DFT results

At the DFT (r2SCAN) level, MgInF$_5$ (space group C2/c, #15) shows an electron Fröhlich coupling constant of 4.36, a binding energy of the electron polaron of 222 meV, an electron polaron effective mass of 1.7 m0 and an average ħω_LO of 48 meV.

At the r2SCAN+rVV10 level, Cs$_2$RbH$_3$ (space group I4/mmm, #139) shows an E$_{hull}$ of 11 meV/atom, a cohesive energy (E$_{coh}$) of 1.85 eV/atom and a volumetric mass density of 3.32 g cm⁻³.

At the DFT (r2SCAN) level, Dy$_{11}$In$_6$Si$_4$ (space group I4/mmm, #139) shows a density of states at the Fermi energy of 0.45 per eV per atom.

According to DFT (r2SCAN), AuCu3-type LuPd$_3$ has a Drude plasma energy ħΩ_p of 4.81 eV, a r.m.s. Fermi speed of 5.22 ×10⁵ m/s and a ρ·λ of 13.5 ×10⁻¹⁶ Ω m².

At the r2SCAN shifted to the HSE06 gap+SOC level, GeH$_2$At$_2$ (space group C2/m, #12) shows a computed absorption onset energy minus bandgap of 0.29 eV, a photon energy hν at the 10 per micron onset of direct absorption of 2.04 eV, a 589 nm absorption coefficient due to k-conserving transitions of 16 per μm and an ideal solar cell efficiency η (thickness L = 0.5 μm, direct absorption) of 20.5 %.

At the DFT (LDA) level, α-FeSi$_2$ (-2% uniaxial strain along [001]) shows a lowest ω$_{opt}$(Γ) (< 0 if imaginary) of 235.6 cm^-1.

At the DFT (r2SCAN) level, Ba8RhAu2In (space group P2/m) shows a ρλ product along the least favorable axis of 52.5 ×10⁻¹⁶ Ω m².

According to DFT (r2SCAN), ordered Si$_{0.5}$Ge$_{0.125}$Sn$_{0.375}$ (space group P3m1, #156) (-1.6% biaxial strain in the (0001) plane) has a volume per atom of 25.0 Å3/atom.

At the DFT (r2SCAN) level, Mn$_3$NiPd$_4$ (space group Fmmm, #69) shows a shear modulus G of 65.4 GPa, an E-modulus of 171 GPa, a Poisson's ratio ν of 0.31, a volumetric mass density of 9.44 g cm⁻³, a bulk modulus of 149 GPa and a universal anisotropy index A^U of 1.1.

According to DFT (r2SCAN), VMn$_3$Pd$_{12}$ (space group P4/mmm, #123) has a magnetisation μ$_{0M}$ of 0.66 T and a spin polarization ratio at the Fermi level of -42 %.

According to DFT (r2SCAN), Tl$_2$Cr$_2$TeS$_6$ (space group C2/m, #12) has an effective mass of electrons of 0.63 m0.

According to r2SCAN with HSE06 band edges, Tb substituting for Sr in Sr$_2$ZrO$_4$ (space group Pbam, #55) (in the growth that favours it most) (remark: further charges may be stable) has a defect formation enthalpy with the Fermi energy at midgap of -1.46 eV.